Computed values

compound, symmetry, method, remark, result
NaBi, "P6_3/mmc, #194", PBEsol, doubtful, D(E) averaged from about 0.2 eV below to about 0.2 eV above EF 0.460 states/eV per atom
TiFeCo2, Fm-3m, r²SCAN, "metallic, and in good metals electrons carry most of the heat", "bulk modulus divided by modulus of rigidity 1.73; longitudinal elastic wave velocity (vl) 6.54 km/s; S-wave velocity VS 3.73 km/s; mean sound velocity vm 4.15 km/s; Debye characteristic temperature 535 K; κL,min 1.5 W/m·K"